HSE06, on the structure from r²SCAN+U, of the electrons alone, at long wavelengths predicts that hematite (iron(III) oxide) has a n (HSE06) of 2.474 and a HSE06 birefringence of 0.116. As measured, it has a refractive index of 3.22 (hematite, at 589 nm) and a size of the birefringence of 0.28 (haematite, at 589 nm).